Formula & Symmetry & Theory & Result \\
\hline
triclinic lithium gold sulfide (LiAuS$_{2}$) & P$\bar{1}$ & r²SCAN & unit cell volume (8 atoms) 155.0 Å³; volume per atom 19.38 Å³ \\
tetragonal NbIr$_{5}$Al$_{4}$ intermetallic & P4/mmm & r²SCAN & unit cell volume (Z = 1) 138.9 Å³ \\